Calculated properties

Q: What does r2SCAN give for MgZn₃S₄ (I4̄2m, no. 121) (remark: signs depend on the cell's orientation)?
A: The electro-optic tensor element r63 is 1.39 pm/V and the electro-optic tensor element r41 is 1.35 pm/V.

Task: estimate the r2SCAN result for TlVO₂(SO₄)·3H₂O (P2₁, no. 4) (remark: signs depend on the cell's orientation).
Answer: electro-optic tensor element r63 1.20 pm/V and electro-optic tensor element r52 1.00 pm/V

Task: estimate the r²SCAN and r²SCAN+rVV10 result for In₂Se₃ (Cc, no. 9) (remark: signs depend on the cell's orientation).
Answer: electro-optic tensor element r51 2.54 pm/V, electro-optic tensor element r11 2.31 pm/V, electro-optic tensor element r53 -0.61 pm/V and electro-optic tensor element r31 0.58 pm/V

Task: estimate the r2SCAN result for gamma-PbGe₄O₉ (remark: signs depend on the cell's orientation).
Answer: electro-optic tensor element r32 -1.10 pm/V and electro-optic tensor element r43 -0.77 pm/V